compound & space group & method & remark & result \\
\hline
rhombohedral CdMgTe$_2$ & R3m, #160 & revPBE & - & volume of the unit cell (hexagonal axes) 436.4 Å³; number of formula units Z 3 \\
hexagonal AgMgCe & P$\bar{6}$2m, #189 & DFT (PBE) & - & volume of the unit cell (9 atoms) 226.8 Å³ \\
UNi2Si2 & I4/mmm & DFT (r2SCAN) & - & volume of the unit cell 149.4 Å³; number of atoms in the cell 10 \\
rhombohedral In$_2$Ga$_3$As$_3$Bi$_2$ & R3m, #160 & DFT (PBEsol) & - & volume of the unit cell (hexagonal axes, Z = 3) 851.7 Å³; volume per atom 28.39 Å³ \\
rhombohedral PbNiO$_3$ & R$\bar{3}$, #148 & MACE-MPA-0 (machine-learned potential) & - & volume of the unit cell (hexagonal axes) 482.3 Å³; number of formula units Z 6 \\
tetragonal PdLaGeO & P4/nmm, #129 & MACE-MPA-0 (machine-learned potential) & doubtful: it relaxed to a cell whose proportions differ from the given one's by over 8% & volume of the unit cell 143.2 Å³; number of atoms in the cell 8; volume per atom 17.90 Å³ \\
triclinic Ta$_2$ZrMg$_5$N$_8$ & P1, #1 & DFT (r2SCAN) & - & volume of the unit cell (16 atoms) 170.7 Å³ \\
orthorhombic Ti$_2$ZnO$_4$ & Cmcm, #63 & SevenNet-0 (machine-learned potential) & - & volume of the unit cell (28 atoms) 283.7 Å³; volume per atom 10.13 Å³ \\